DFT results

Within vdW-DF-cx, hexagonal BaPdP in #194 is found to have a unit cell volume (6 atoms) of 144.1 Å³ and a volume per atom of 24.01 Å³.
orthorhombic TiTaW4 in #65 was studied in EAM (force field), where its unit cell volume equals 196.5 Å³ and its number of atoms in the cell equals 12.
Within r2SCAN, orthorhombic AgSn2Te3 in #71 is found to have a cell volume V of 350.2 Å³ and a number of atoms in the cell of 12.
hexagonal PaTcGe in #189 was studied in r2SCAN, where its unit-cell volume equals 170.9 Å³ and its number of formula units Z equals 3.
Within PBE, trigonal Li2BeB in #164 is found to have a cell volume V of 106.5 Å³ and a number of formula units Z of 2.
orthorhombic RbO in #71 was studied in LDA, where its unit-cell volume (8 atoms) equals 164.1 Å³.
Within r²SCAN+rVV10, monoclinic Sn4Se3S in #6 is found to have a volume of the unit cell of 212.5 Å³, a number of formula units Z of 1 and a volume per atom of 26.56 Å³.
Within PBEsol, tetragonal RhAgIr6 in #123 is found to have a cell volume (Z = 1) of 114.0 Å³.
Within r2SCAN, rock-salt lithium bromide in #225 is found to have a volume of the conventional unit cell of 166.0 Å³, a number of atoms in the cell of 8 and a volume per atom of 20.75 Å³.
Within PBEsol, Mo2IrRh in Pmm2 is found to have a unit-cell volume of 57.56 Å³ and a number of atoms in the cell of 4.
monoclinic RbKAuAs in #11 was studied in optB88-vdW, where its cell volume V (Z = 2) equals 251.0 Å³.
hexagonal Au2AgIn in #187 was studied in PBE, where its volume of the conventional unit cell (Z = 1) equals 77.60 Å³ and its volume per atom equals 19.40 Å³.
Within r2SCAN, orthorhombic TiCrB4 in #71 is found to have a unit cell volume (Z = 2) of 98.04 Å³.
Within r²SCAN+rVV10, HfOS in R-3m is found to have a unit cell volume (hexagonal axes, 18 atoms) of 296.6 Å³.
rhombohedral BiMn3F12 in #148 was studied in PBE, where its cell volume (hexagonal axes) equals 792.5 Å³ and its number of formula units Z equals 3.
AgAuInGaO4 in P21/m was studied in HSE06, where its unit cell volume equals 214.2 Å³ and its number of atoms in the cell equals 16.
Within PET-OMat-S (machine-learned potential), antifluorite dilithium oxide is found to have a cell volume V (Z = 4) of 99.04 Å³.
Within r2SCAN, trigonal SrCa3Al2Si6 in #164 is found to have a conventional cell volume (12 atoms) of 266.9 Å³.
Within r²SCAN+rVV10, monoclinic NbSn3S3Se5 in #6 is found to have a unit cell volume of 300.2 Å³, a number of formula units Z of 1 and a volume per atom of 25.02 Å³.
Mg4CuAg3Al4 in P2/m was studied in r2SCAN, where its unit cell volume (Z = 1) equals 209.1 Å³ and its volume per atom equals 17.43 Å³.
AuSiP in P-6m2 was studied in optB86b-vdW, where its cell volume (Z = 2) equals 121.9 Å³.
hexagonal BaAuAs in #194 was studied in r²SCAN-L, where its unit cell volume (6 atoms) equals 166.5 Å³.
Al2BNP2 in Cm was studied in vdW-DF2, where its unit-cell volume equals 176.0 Å³, its number of atoms in the cell equals 12 and its volume per atom equals 14.67 Å³.
Within r²SCAN+rVV10, BaAl2Ge2 in Pnma is found to have a unit cell volume of 477.0 Å³, a number of formula units Z of 4 and a volume per atom of 23.85 Å³.
rhombohedral HfNiSi4 in #166 was studied in PET-OMAD-S (machine-learned potential), where its volume of the unit cell (hexagonal axes) equals 274.6 Å³ and its number of formula units Z equals 3.
Within HISS, cubic YZrZn2 in #225 is found to have a cell volume V (Z = 4) of 328.4 Å³.
Within HSE06, tetragonal Ir8CoRu in #83 is found to have a unit cell volume of 135.5 Å³ and a number of formula units Z of 1.
Within rev-vdW-DF2, monoclinic BiSbSeTe2 in #10 is found to have a volume of the unit cell of 318.8 Å³, a number of atoms in the cell of 10 and a volume per atom of 31.88 Å³.
Sc2InS in R3m was studied in HSE06, where its unit cell volume (hexagonal axes) equals 250.7 Å³ and its number of atoms in the cell equals 12.
orthorhombic RbYOSe in #25 was studied in r2SCAN, where its volume of the conventional unit cell equals 121.1 Å³ and its number of atoms in the cell equals 4.
Y3InO in Pm-3m was studied in r2SCAN, where its unit cell volume equals 108.7 Å³ and its number of atoms in the cell equals 5.
Na3LiSb2S6 in C2/m was studied in r2SCAN, where its unit-cell volume equals 500.9 Å³ and its number of atoms in the cell equals 24.